Computed values

Formula & Space group & Case & Theory & Remark & Result \\
\hline
BeZnSi$_{2}$N$_{4}$ & I$\bar{4}$, no. 82 & Li$_{\mathrm{Be}}$ center & hybrid DFT (HSE06) & further charges may be stable & (0/1-) charge transition level above the VBM 0.66 eV; (0/1-) charge transition level below the CBM 4.13 eV \\
NbAlLu$_{2}$O$_{7}$ & Cm, no. 8 & +1.6% (001) biaxial strain & LAK & doubtful & m$_{e}$* 2.79 m_0 \\